## TlTiSbO$_6$ [P312]
r2SCAN meta-GGA results
abs(C$_Q$) for O: 4.81 MHz
highest ν$_{NQR}$(O): 1.28 MHz

## AuInS$_2$ [P6$_3$/mmc]
r2SCAN meta-GGA results
abs(C$_Q$) for S: 7.13 MHz
highest ν$_{NQR}$(S): 3.57 MHz

## CsCuO$_2$ [Cmcm]
r2SCAN meta-GGA results
abs(C$_Q$) for Cu: 53.8 MHz
highest ν$_{NQR}$(Cu): 27.1 MHz
O-site V$_{zz}$: -10.9 ×10²¹ V/m²
EFG asymmetry parameter η at the O site: 0.11
abs(C$_Q$) for O: 6.78 MHz
highest ν$_{NQR}$(O): 2.03 MHz

## Ca$_2$Ir$_2$ZnAl [Ibam]
r2SCAN meta-GGA results
abs(C$_Q$) for Zn: 3.01 MHz
highest ν$_{NQR}$(Zn): 0.880 MHz
Al-site V$_{zz}$: 0.75 ×10²¹ V/m²
EFG asymmetry parameter η at the Al site: 0.97
abs(C$_Q$) for Al: 2.64 MHz
highest ν$_{NQR}$(Al): 0.703 MHz

## CaMnAl$_9$ [P6$_3$/mmc]
r2SCAN meta-GGA results
abs(C$_Q$) for Mn: 21.8 MHz
highest ν$_{NQR}$(Mn): 6.55 MHz

## NaBa$_2$O [Cmme]
r2SCAN+rVV10 results
abs(C$_Q$) for Ba: 93.3 MHz
highest ν$_{NQR}$(Ba): 49.5 MHz
O-site V$_{zz}$: -1.15 ×10²¹ V/m²
EFG asymmetry parameter η at the O site: 0.11
abs(C$_Q$) for O: 0.709 MHz
highest ν$_{NQR}$(O): 0.212 MHz

## Ca$_2$RuZnN [P4/mmm]
r2SCAN meta-GGA results
abs(C$_Q$) for Ru: 222 MHz
highest ν$_{NQR}$(Ru): 66.5 MHz
Zn-site V$_{zz}$: -3.01 ×10²¹ V/m²
EFG asymmetry parameter η at the Zn site: 0.00
abs(C$_Q$) for Zn: 8.87 MHz
highest ν$_{NQR}$(Zn): 2.66 MHz

## MgTa$_2$Pt$_9$ [P4/mmm]
r2SCAN meta-GGA results
abs(C$_Q$) for Ta: 55.7 MHz
highest ν$_{NQR}$(Ta): 11.9 MHz